Computed values

## trigonal Hg1 Nb1 O3 in P-3, no. 147
r2SCAN+rVV10 results
magnetic moment per formula unit: 0.00 μB

## Sr4Ti3O10 in I4/mmm
r2SCAN+rVV10 results
magnetic moment per formula unit: 0.00 μB

## orthorhombic K1 Se4 Th1 in Pmmm, no. 47
r2SCAN+rVV10 results
magnetic moment per formula unit: 0.00 μB

## cubic perovskite barium ruthenate
LDA results
remark: doubtful
magnetic moment per formula unit: 0.93 μB